Calculated properties

Formula	Symmetry	Functional	Upper limit of the energy product [kJ/m³]	Spin magnetization [T]
NbFeNi₂	No. 123	r²SCAN with spin–orbit coupling	9	0.22
Ni8Rh2Zn	C2/m	r²SCAN with spin–orbit coupling	84	0.65